Calculated properties

DFT-r2SCAN run on Mg2LaSi2 (I4/mmm, tetragonal) finished: ⟨V_Bader⟩(La) = 24.3 Å3, ⟨V_Bader⟩(Mg) = 6.8 Å3, ⟨V_Bader⟩(Si) = 35.0 Å3
DFT-r2SCAN run on Gd2O3 (Ia-3), neutral Gd vacancy, site 24d at 0.28 0 0.25, Gd-rich finished: formation energy without structural relaxation = 15.11 eV, net magnetic moment change Δμ = 6 μB
DFT-r2SCAN run on FeMnScB2 (I-4m2, tetragonal) finished: minimum B–B interatomic distance = 1.84 Å, shortest Fe–B bond length = 2.18 Å, shortest Mn–B bond length = 2.18 Å, shortest Sc–B bond length = 2.58 Å
r2SCAN+D3 run on amorphous Si18Ge17S65 (remark: a learned potential made the glass) finished: computed E_gap (excl. tail states) = 2.558 eV